{"compound": "K2BaSnTe4", "space_group": "P21/c, #14", "system": "temperature: 300", "method": "Boltzmann equation in PET-MAD, on a structure that the potential relaxed and DFT didn't", "average phonon linewidth as a percentage of frequency at 300 K from a BTE calculation with a machine learning potential (MLP) [%]": 20.79}